Simulation summary

| compound | theory | remark | result |
|---|---|---|---|
| HfSeS/W<sub>0.75</sub>Mo<sub>0.25</sub>Se<sub>2</sub> van der Waals heterostructure | r²SCAN+rVV10 with HSE06 band edges | this method failed a lab check: barrier for holes | valence-band edge of W0.75Mo0.25Se2 above that of HfSeS 0.765 eV |
| ScOBr on Bi2Se3 | r²SCAN+rVV10 with HSE06 band edges | this method failed a lab check: barrier for holes | valence-band edge of Bi<sub>2</sub>Se<sub>3</sub> above that of ScOBr 1.80 eV |
| WSe<sub>2</sub>/MoSe<sub>2</sub> van der Waals heterostructure | r²SCAN+rVV10 with HSE06 band edges | this method failed a lab check: barrier for holes | valence-band edge of MoSe<sub>2</sub> above that of WSe<sub>2</sub> -0.351 eV |
| MgAl2S4 on HfNBr | r²SCAN+rVV10 with HSE06 band edges | this method failed a lab check: barrier for holes | valence-band edge of HfNBr above that of MgAl<sub>2</sub>S<sub>4</sub> -1.052 eV |